{"formula": "In(101)/Si-terminated W5Si3-structured W5Si3(110) stack", "xc": "r²SCAN+rVV10", "interfacial work of separation [J/m2]": 1.53, "work of adhesion Wad (at most 2γ_metal) [J/m2]": 1.03, "equilibrium contact angle [°]": 0, "interfacial separation [Å]": 2.05}
{"formula": "PtScTaO6", "sg": "P42nm", "xc": "HSE06", "calculated direct band gap [eV]": 3.07, "bandgap calculated with spin–orbit coupling (SOC) [eV]": 2.73, "calculated minimum direct band gap with spin-orbit coupling [eV]": 3.04}
{"formula": "(NH4)2Mn3(P2O7)2·2H2O", "sg": "P21/c", "xc": "r²SCAN+U+rVV10", "average N Bader charge [e]": -1.19, "average H Bader charge [e]": 0.55, "average Mn Bader charge [e]": 1.62, "average P Bader charge [e]": 3.86, "average O Bader charge [e]": -1.53}
{"formula": "In3AsS2", "sg": "Immm", "xc": "r2SCAN", "mass per unit volume [g/cm^3]": 5.96, "energy above the convex hull of competing phases [meV per atom]": 110, "E_coh [eV per atom]": 3.14, "DOS at the Fermi level [per eV per atom]": 0.26}
{"formula": "Nb2O2IBr3", "sg": "P1", "case": "+1% axial strain in the [010] direction", "xc": "r²SCAN+D3(BJ)", "a-axis lattice constant [Å]": 3.881, "b-axis length [Å]": 7.245, "unit-cell edge length c [Å]": 7.351, "mass per unit volume [g/cm^3]": 5.026, "average nearest-neighbour interatomic distance [Å]": 2.255, "shortest center-to-vertex distance in the O coordination polyhedron [Å]": 1.821}
{"formula": "Ca5Si2O8(CO3)", "sg": "P21/c", "case": "Al on Si's site, site 4e at 0.44 0.22 0.37", "xc": "HSE06", "remark": "further charges may be stable", "acceptor ionization energy (0/−1) [eV]": 0.93, "E_CBM - E(0/−1) [eV]": 5.46}
{"formula": "PrMn4Al8", "sg": "I4/mmm", "xc": "r2SCAN", "heat of formation [eV per atom]": -0.3}
{"formula": "ScRuSi", "sg": "P-62m", "case": "(10-10) surface, ending in Sc over Si", "xc": "r2SCAN", "WF [eV]": 3.9}
{"formula": "Pu2UTl2Se6", "sg": "C2/m", "xc": "r²SCAN+rVV10", "energy above the convex hull [meV per atom]": 30, "E_coh [eV per atom]": 4.53, "mass per unit volume [g/cm^3]": 7.60}
{"formula": "Au2CaSi2", "sg": "I4/mmm", "xc": "OFR2", "remark": "doubtful: it includes the strain energy of another functional's geometry", "heat of formation [eV per atom]": -0.5}
{"formula": "Ru2SrBaO8", "sg": "R-3", "xc": "r2SCAN", "energy above the convex hull [meV per atom]": 78, "E_coh [eV per atom]": 5.00, "mass per unit volume [g/cm^3]": 4.72}
{"formula": "ThO2(111) (Fm-3m)/Si(111) (Fd-3m), coincidence cell 3", "xc": "r²SCAN+rVV10", "shortest interatomic distance across the interface [Å]": 1.73}
{"formula": "CsCl-type PdCa", "sg": "Pm-3m", "xc": "r2SCAN", "mean atomic volume [Å³ per atom]": 22}
{"formula": "Heusler SnFe2Ti", "sg": "Fm-3m", "case": "applied [001]–[110] shear of +3.6%", "xc": "r2SCAN", "min. optical phonon freq. at Γ (imag. as negative) [cm^-1]": 232.0}
{"formula": "Nb2W3Mo2", "sg": "R-3m", "xc": "r2SCAN", "electric field gradient Vzz at Nb [×10²¹ V/m²]": 1.28, "asymmetry parameter of the electric field gradient at Nb": 0.00, "absolute value of the nuclear quadrupole coupling constant of niobium [MHz]": 9.88, "highest nuclear quadrupole resonance frequency of niobium [MHz]": 1.65, "electric field gradient Vzz at Mo [×10²¹ V/m²]": 0.29, "asymmetry parameter of the electric field gradient at Mo": 0.00}
{"formula": "PdPtSn2S8", "sg": "P-1", "xc": "rev-vdW-DF2", "compression modulus [GPa]": 44}
{"formula": "Y2MgRu3", "sg": "P63/mmc", "xc": "r2SCAN", "4d-projected local density of states at the Fermi level per eV per yttrium atom": 0.81, "4d-projected local density of states at the Fermi level per eV per ruthenium atom": 0.75}
{"formula": "BaCa2ZnO4", "sg": "Cmmm", "xc": "r2SCAN", "average distance between Ba and its 6 nearest neighbours [Å]": 2.594}
{"formula": "Ca2ZnIn", "sg": "P4/mmm", "xc": "r2SCAN", "ħω_p (intraband, unscreened) [eV]": 5.64, "minimum unscreened plasma energy over polarizations [eV]": 4.40, "lowest bulk plasmon energy [eV]": 11.50, "plasmonic figure of merit −ε′/ε″ at 633 nm": 0.51, "solar absorptance αs (opaque) [%]": 33, "visible transmittance T_vis at a film thickness of 10 nm [%]": 35}
{"formula": "RhMg2", "sg": "Pnma", "xc": "r2SCAN", "average QTAIM atomic volume of Mg [Å³]": 6.2, "average QTAIM atomic volume of Rh [Å³]": 37.0}
{"formula": "Mo2Ba5O10", "sg": "Cc", "case": "neutral Ba vacancy (V_Ba), lattice site 4a (0.01 0.32 0.88), μ_Ba at the Ba-rich limit", "xc": "r²SCAN+U", "ΔM_tot [Bohr magnetons]": 0.0}
{"formula": "Ir3Ti4", "sg": "P-1", "xc": "r2SCAN", "occupation n_3d per Ti atom": 2.9, "normalized first moment of the occupied Ti 3d projected density of states about EF [eV]": -2.51, "occupation n_5d per Ir atom": 8.0, "normalized first moment of the occupied Ir 5d projected density of states about EF [eV]": -3.86}
{"formula": "BaSc4S6", "sg": "Cmcm", "xc": "r2SCAN", "intraband plasma frequency [eV]": 2.48, "r.m.s. Fermi speed [×10⁵ m/s]": 3.31, "resistivity–mean free path product (ρλ) [×10⁻¹⁶ Ω m²]": 28.7, "smallest intraband plasma frequency [eV]": 1.15, "max. plasma freq. [eV]": 3.21, "ρλ along the most favorable axis [×10⁻¹⁶ Ω m²]": 18.5}
{"formula": "YF3", "sg": "P-3c1", "case": "native Y interstitial (Y_i)", "xc": "HSE06", "acceptor ionization energy (0/−1) [eV]": 8.62, "E_CBM - E(0/−1) [eV]": 1.40}